FeNiRh (space group I4mm) was studied in LDA, where its net magnetic moment per formula unit equals 3.15 μB.
Within AM05, MnMo$_{2}$Pt$_{4}$V (space group Cmmm) (remark: another spin order may be lower) is found to have a net magnetic moment per formula unit of 2.41 μB.
Within r²SCANh, Cu$_{3}$O$_{4}$P (space group P-3m1) is found to have a magnetic moment per formula unit of 0.00 μB.
Be$_{2}$H$_{7}$LiMg (space group C2) was studied in r2SCAN, where its total magnetic moment equals 0.00 μB per formula unit.
Mo$_{3}$Ni$_{2}$V$_{3}$ (space group R32) was studied in r2SCAN (remark: another spin order may be lower), where its total spin moment per formula unit equals 2.36 μB.
RbLiSe (space group P4/nmm) was studied in r²SCAN+rVV10, where its net moment equals 0.00 μB/formula unit.
Bi$_{2}$NiSe$_{5}$Sr (space group Pnma) was studied in r2SCAN, where its net magnetic moment equals 0.00 μB per formula unit.
Cu16Zn8CoSn7Se24S8 (space group P1) was studied in r2SCAN (remark: the magnetic order is undecided), where its total magnetic moment per formula unit equals 1.17 μB.
AlNi$_{4}$Pt$_{7}$ (space group P-1) was studied in r2SCAN, where its net magnetic moment equals 4.93 μB per formula unit.
Within PBEsol+SOC, MnCo2Ni2 (space group C2/m) (remark: another spin order may be lower) is found to have a magnetic moment of 5.91 μB/formula unit.
Within r2SCAN, HfPd$_{5}$Te$_{2}$ (space group I4/mmm) is found to have a net moment per formula unit of 0.00 μB.
YWO4 (space group C2) was studied in r²SCAN+U, where its net magnetic moment per formula unit equals 0.00 μB.
Sc2CuSb4 (space group P-4m2) was studied in r²SCAN+rVV10, where its net magnetic moment equals 0.00 μB per formula unit.
Within r2SCAN, Ni$_{3}$PdS$_{4}$ (space group P4$_{2}$/m) is found to have a magnetic moment of 0.00 μB per formula unit.
Within r²SCAN+U, Fe$_{4}$Mn$_{2}$O$_{15}$P$_{3}$ (space group C2/c) is found to have a net moment of 0.00 μB/formula unit.
Within r²SCAN+rVV10, K5TlS3 (space group Imm2) is found to have a magnetic moment of 0.00 μB/formula unit.
Within MS2, CCoV$_{2}$ (space group R3m) (remark: another spin order may be lower) is found to have a total spin moment of 1.00 μB/formula unit.
Nb2B2C (space group R-3m) was studied in r2SCAN, where its net moment equals 0.00 μB/formula unit.
Within r²SCAN+rVV10, Mg3In2AlP3Se2S (space group Pmn21) is found to have a net moment of 0.00 μB/formula unit.
Within r²SCAN+U+rVV10, NiO$_{5}$Sn$_{2}$ (space group P2$_{1}$/m) is found to have a total spin moment per formula unit of 0.00 μB.
Ba$_{2}$Cl$_{2}$Cu$_{3}$O$_{4}$ (space group I4/mmm) was studied in r²SCAN+rVV10, where its net moment equals 0.00 μB per formula unit.
O$_{4}$RuTi (space group C2/m) was studied in HSE06 (remark: another spin order may be lower), where its net magnetic moment per formula unit equals 2.00 μB.
Within r2SCAN, CdF$_{8}$LiZn$_{2}$ (space group C2/m) is found to have a magnetic moment of 1.00 μB/formula unit.
Within revPBE, Ti2VWMn4 (space group R-3m) (remark: another spin order may be lower) is found to have a magnetic moment of 0.53 μB per formula unit.
Cs2RbTa3O6(BO3)2 (space group Cm) was studied in PBE0, where its total magnetic moment equals 0.00 μB/formula unit.
BrCaI (space group F-43m) was studied in r²SCAN+rVV10, where its magnetic moment equals 0.00 μB/formula unit.
TiMo3N4 (space group P63mc) was studied in r2SCAN, where its magnetic moment equals 0.00 μB/formula unit.
As$_{4}$S$_{4}$Si (space group I-4) was studied in r²SCAN+rVV10, where its total spin moment equals 0.00 μB/formula unit.
VMnFeGe (space group F-43m) was studied in r2SCAN, where its net magnetic moment equals 0.00 μB/formula unit.
Within PBE, Cr3Si-type HgZr$_{3}$ is found to have a total spin moment of 0.00 μB per formula unit.
Within PBE, BaMo$_{6}$S$_{6}$Se$_{2}$ (space group R-3) is found to have a net magnetic moment of 0.00 μB/formula unit.
Within r2SCAN, LaFe2H6 (space group P6/mmm) is found to have a total magnetic moment per formula unit of 0.00 μB.